Simulation summary

r2SCAN meta-GGA gives BaBePuN3 (space group P21/m) a volume of the unit cell (12 atoms) of 184.9 Å³.

GFN1-xTB (tight binding) predicts that Mo2S3Se (space group P3m1, No. 156) (remark: doubtful: it relaxed to a cell whose proportions differ from the given one's by over 8%) has a unit cell volume of 110.7 Å³, a number of atoms in the cell of 6 and a volume per atom of 18.45 Å³.

r2SCAN meta-GGA gives Rb3KBa4Ti4Nb4O24 (space group P3m1, No. 156) a unit-cell volume of 544.0 Å³ and a number of atoms in the cell of 40.

r2SCAN+rVV10 gives Tl2LaP2S7 (space group C2/m) a volume of the unit cell (48 atoms) of 1207 Å³.

r2SCAN+U gives YMn2PdO6 (space group Cmmm, No. 65) a volume of the unit cell (Z = 2) of 226.4 Å³ and a volume per atom of 11.32 Å³.

PET-OMat-S (machine-learned potential) gives Hf2MoSb (space group P4/mmm) a volume of the conventional unit cell of 80.17 Å³ and a number of atoms in the cell of 4.

DFT-LDA predicts that V2Ni (space group Fmmm, No. 69) has a cell volume (Z = 4) of 138.5 Å³.

r2SCAN+rVV10 predicts that C12H32Br2NiO4S6 (space group P-1) has a unit-cell volume of 552.9 Å³, a number of formula units Z of 1 and a volume per atom of 9.700 Å³.

SevenNet-0 (machine-learned potential) predicts that ThSe2 (thorium diselenide) (space group Pnma, No. 62) has a volume of the conventional unit cell of 309.0 Å³ and a number of formula units Z of 4.

DFT (PBEsol) predicts that MgHgO2 (space group P3m1, No. 156) has a conventional cell volume of 57.37 Å³ and a number of formula units Z of 1.

DFT (PBE) gives Bi2O2Se (bismuth oxyselenide) (space group I4/mmm, No. 139) a unit cell volume of 191.6 Å³ and a number of formula units Z of 2.

DFT-LDA predicts that HfRh4Zn2Si (space group P4/mmm, No. 123) has a unit-cell volume of 107.8 Å³ and a number of atoms in the cell of 8.

PBE+D3 predicts that MgSnO2 (space group P4mm) has a unit-cell volume of 69.06 Å³ and a number of formula units Z of 1.

DFT (PBEsol) predicts that Cu3Au-type ScPt3 has a cell volume (4 atoms) of 61.78 Å³ and a volume per atom of 15.44 Å³.

optB88-vdW gives Ge3Sc2Se3Te3 (space group C2/m) a unit cell volume (22 atoms) of 580.6 Å³ and a volume per atom of 26.39 Å³.

r2SCAN meta-GGA gives Zr10Si3Sb3 (space group P-62m, No. 189) a unit cell volume of 334.4 Å³ and a number of atoms in the cell of 16.